DFT (r2SCAN) run on tetragonal La2MgNi4Si3 (space group P-4m2) finished: partial DOS of La 5d states at EF per eV and La atom = 0.60, partial DOS of La 4f states at EF per eV and La atom = 0.074, partial DOS of Ni 3d states at EF per eV and Ni atom = 0.53, partial DOS of Si 3p states at EF per eV and Si atom = 0.43
DFT (r2SCAN) run on cubic Hf2CoRh (space group Fm-3m) finished: partial DOS of Hf 5d states at EF per eV and Hf atom = 0.55, partial DOS of Co 3d states at EF per eV and Co atom = 0.21, partial DOS of Rh 4d states at EF per eV and Rh atom = 0.36
DFT (r2SCAN) run on Zr2Sb (space group C2/m) finished: partial DOS of Zr 4d states at EF per eV and Zr atom = 0.71, partial DOS of Sb 5s states at EF per eV and Sb atom = 0.007, partial DOS of Sb 5p states at EF per eV and Sb atom = 0.062
DFT (r2SCAN) run on tetragonal SrMg2GeSi (space group I4mm) finished: partial DOS of Sr 4d states at EF per eV and Sr atom = 0.25, partial DOS of Ge 4s states at EF per eV and Ge atom = 0.040, partial DOS of Ge 4p states at EF per eV and Ge atom = 0.27, partial DOS of Si 3p states at EF per eV and Si atom = 0.26
DFT (r2SCAN) run on tetragonal Ba3Bi2O7 (space group I4/mmm) finished: partial DOS of Ba 5d states at EF per eV and Ba atom = 0.011, partial DOS of Bi 6s states at EF per eV and Bi atom = 0.23, partial DOS of Bi 6p states at EF per eV and Bi atom = 0.050, partial DOS of O 2p states at EF per eV and O atom = 0.15
DFT (r2SCAN) run on trigonal Cs3K2ScF9 (space group P-3m1) finished: partial DOS of Sc 3d states at EF per eV and Sc atom = 0.001, partial DOS of F 2p states at EF per eV and F atom = 0.71
DFT (r2SCAN) run on tetragonal YFeGe (space group I4/mmm) finished: partial DOS of Y 4d states at EF per eV and Y atom = 0.55, partial DOS of Fe 3d states at EF per eV and Fe atom = 0.85, partial DOS of Ge 4s states at EF per eV and Ge atom = 0.008, partial DOS of Ge 4p states at EF per eV and Ge atom = 0.12
DFT (r2SCAN) run on LaPd2Sn (space group P63/mmc) finished: partial DOS of La 5d states at EF per eV and La atom = 0.65, partial DOS of La 4f states at EF per eV and La atom = 0.082, partial DOS of Pd 4d states at EF per eV and Pd atom = 0.27, partial DOS of Sn 5s states at EF per eV and Sn atom = 0.026, partial DOS of Sn 5p states at EF per eV and Sn atom = 0.82
DFT (r2SCAN) run on orthorhombic Sr2Rh5Cu5 (space group Pmmm) finished: partial DOS of Sr 4d states at EF per eV and Sr atom = 0.13, partial DOS of Rh 4d states at EF per eV and Rh atom = 0.97, partial DOS of Cu 3d states at EF per eV and Cu atom = 0.19
DFT (r2SCAN) run on orthorhombic NiPt2Zn8 (space group Immm) finished: partial DOS of Ni 3d states at EF per eV and Ni atom = 0.45, partial DOS of Pt 5d states at EF per eV and Pt atom = 0.15, partial DOS of Zn 3d states at EF per eV and Zn atom = 0.006
r2SCAN+rVV10 run on Y3SnTe2 (space group C2/c) finished: partial DOS of Y 4d states at EF per eV and Y atom = 0.51, partial DOS of Sn 5s states at EF per eV and Sn atom = 0.003, partial DOS of Sn 5p states at EF per eV and Sn atom = 0.12, partial DOS of Te 5s states at EF per eV and Te atom = 0.003, partial DOS of Te 5p states at EF per eV and Te atom = 0.058
DFT (r2SCAN) run on NiPtAl (space group I4mm) finished: partial DOS of Ni 3d states at EF per eV and Ni atom = 0.62, partial DOS of Pt 5d states at EF per eV and Pt atom = 0.25, partial DOS of Al 3p states at EF per eV and Al atom = 0.21
r2SCAN+rVV10 run on rhombohedral CaIn8Bi6 (space group R-3) finished: partial DOS of Ca 3d states at EF per eV and Ca atom = 0.17, partial DOS of In 5s states at EF per eV and In atom = 0.20, partial DOS of In 5p states at EF per eV and In atom = 0.27, partial DOS of Bi 6s states at EF per eV and Bi atom = 0.055, partial DOS of Bi 6p states at EF per eV and Bi atom = 0.25
DFT (r2SCAN) run on cubic Sc12Ni6P (space group Im-3) finished: partial DOS of Sc 3d states at EF per eV and Sc atom = 0.97, partial DOS of Ni 3d states at EF per eV and Ni atom = 0.34, partial DOS of P 3p states at EF per eV and P atom = 0.11
DFT (r2SCAN) run on orthorhombic Ru5AuGa6 (space group Immm) finished: partial DOS of Ru 4d states at EF per eV and Ru atom = 0.48, partial DOS of Au 5d states at EF per eV and Au atom = 0.087, partial DOS of Ga 4s states at EF per eV and Ga atom = 0.018, partial DOS of Ga 4p states at EF per eV and Ga atom = 0.092
DFT (r2SCAN) run on cubic Dy4MgRh (space group F-43m) finished: partial DOS of Dy 5d states at EF per eV and Dy atom = 1.01, partial DOS of Rh 4d states at EF per eV and Rh atom = 0.18
DFT (r2SCAN) run on tetragonal IrPdIn2 (space group P4/mmm) finished: partial DOS of Ir 5d states at EF per eV and Ir atom = 0.22, partial DOS of Pd 4d states at EF per eV and Pd atom = 0.15, partial DOS of In 5s states at EF per eV and In atom = 0.033, partial DOS of In 5p states at EF per eV and In atom = 0.16
DFT (r2SCAN) run on rhombohedral MoPd2Au (space group R-3m) finished: partial DOS of Mo 4d states at EF per eV and Mo atom = 1.77, partial DOS of Pd 4d states at EF per eV and Pd atom = 0.82, partial DOS of Au 5d states at EF per eV and Au atom = 0.14
DFT (r2SCAN) run on orthorhombic Zr2Mo (space group Cmcm) finished: partial DOS of Zr 4d states at EF per eV and Zr atom = 0.80, partial DOS of Mo 4d states at EF per eV and Mo atom = 1.03
DFT (r2SCAN) run on trigonal LaY2S3 (space group P-3m1) finished: partial DOS of La 5d states at EF per eV and La atom = 0.81, partial DOS of La 4f states at EF per eV and La atom = 0.23, partial DOS of Y 4d states at EF per eV and Y atom = 0.70, partial DOS of S 3p states at EF per eV and S atom = 0.070
r2SCAN+rVV10 run on monoclinic Rb2K3BaBr6 (space group C2/m) finished: partial DOS of Ba 5d states at EF per eV and Ba atom = 1.85, partial DOS of Br 4p states at EF per eV and Br atom = 0.025
r2SCAN+rVV10 run on rhombohedral Y8Sn3SbTe4 (space group R-3m) finished: partial DOS of Y 4d states at EF per eV and Y atom = 0.28, partial DOS of Sn 5s states at EF per eV and Sn atom = 0.001, partial DOS of Sn 5p states at EF per eV and Sn atom = 0.11, partial DOS of Sb 5s states at EF per eV and Sb atom = 0.001, partial DOS of Sb 5p states at EF per eV and Sb atom = 0.051, partial DOS of Te 5s states at EF per eV and Te atom = 0.001
DFT (r2SCAN) run on monoclinic LaNi3PdGa (space group P2/m) finished: partial DOS of La 5d states at EF per eV and La atom = 0.34, partial DOS of La 4f states at EF per eV and La atom = 0.039, partial DOS of Ni 3d states at EF per eV and Ni atom = 0.40, partial DOS of Pd 4d states at EF per eV and Pd atom = 0.12, partial DOS of Ga 4s states at EF per eV and Ga atom = 0.036, partial DOS of Ga 4p states at EF per eV and Ga atom = 0.29
DFT (r2SCAN) run on Ti6MoCo5 (space group Immm) finished: partial DOS of Ti 3d states at EF per eV and Ti atom = 0.58, partial DOS of Mo 4d states at EF per eV and Mo atom = 0.24, partial DOS of Co 3d states at EF per eV and Co atom = 0.21
DFT (r2SCAN) run on Y2Pd4ZnAl3 (space group P-4m2) finished: partial DOS of Y 4d states at EF per eV and Y atom = 1.06, partial DOS of Pd 4d states at EF per eV and Pd atom = 0.28, partial DOS of Zn 3d states at EF per eV and Zn atom = 0.013, partial DOS of Al 3p states at EF per eV and Al atom = 0.68
r2SCAN+U+rVV10 run on monoclinic Cs3Ni2Cl8 (space group C2) finished: partial DOS of Ni 3d states at EF per eV and Ni atom = 0.85, partial DOS of Cl 3p states at EF per eV and Cl atom = 0.36
DFT (r2SCAN) run on hexagonal Ti3Se3S (space group P63/m) finished: partial DOS of Ti 3d states at EF per eV and Ti atom = 0.58, partial DOS of Se 4p states at EF per eV and Se atom = 0.045, partial DOS of S 3p states at EF per eV and S atom = 0.030
DFT (r2SCAN) run on orthorhombic NiRu2Pt (space group Pmma) finished: partial DOS of Ni 3d states at EF per eV and Ni atom = 0.99, partial DOS of Ru 4d states at EF per eV and Ru atom = 1.00, partial DOS of Pt 5d states at EF per eV and Pt atom = 0.57
DFT (r2SCAN) run on orthorhombic La2Ag5Zn3 (space group Ibam) finished: partial DOS of La 5d states at EF per eV and La atom = 1.13, partial DOS of La 4f states at EF per eV and La atom = 0.13, partial DOS of Ag 4d states at EF per eV and Ag atom = 0.041, partial DOS of Zn 3d states at EF per eV and Zn atom = 0.006
DFT (r2SCAN) run on Sr2LaPt (space group P4/nmm) finished: partial DOS of Sr 4d states at EF per eV and Sr atom = 0.74, partial DOS of La 5d states at EF per eV and La atom = 0.53, partial DOS of La 4f states at EF per eV and La atom = 0.063, partial DOS of Pt 5d states at EF per eV and Pt atom = 0.041
r2SCAN+rVV10 run on monoclinic Sr2CaYTe4 (space group P2/m) finished: partial DOS of Sr 4d states at EF per eV and Sr atom = 0.32, partial DOS of Ca 3d states at EF per eV and Ca atom = 0.22, partial DOS of Y 4d states at EF per eV and Y atom = 1.12, partial DOS of Te 5s states at EF per eV and Te atom = 0.002, partial DOS of Te 5p states at EF per eV and Te atom = 0.039
DFT (r2SCAN) run on SrAu3In6 (space group P21/m) finished: partial DOS of Sr 4d states at EF per eV and Sr atom = 0.41, partial DOS of Au 5d states at EF per eV and Au atom = 0.081, partial DOS of In 5s states at EF per eV and In atom = 0.096, partial DOS of In 5p states at EF per eV and In atom = 0.41